| Compound | Space group | Theory | Frequency of the softest zone-centre optic mode with a machine-learning interatomic potential (negative when imaginary) [cm-1] | ML-potential frequency of the top Gamma-point phonon excluding the LO shift [cm-1] | Lowest phonon frequency at cell-doubling wavevectors from a machine-learning potential (negative if imaginary) [cm-1] | Frequency of the most unstable phonon mode with a machine-learned interatomic potential (negative, or 0 if all modes are stable) [cm-1] | Phonon ω_max (MLIP) [cm-1] | Mean phonon frequency ⟨ω⟩ (MLIP) [cm-1] |
|---|---|---|---|---|---|---|---|---|
| Au₃SbSe₄ | No. 2 | PET-MAD, harmonic, on a structure that the potential relaxed and DFT didn't | 23 | 215 | 10 | 0 | 221 | 120 |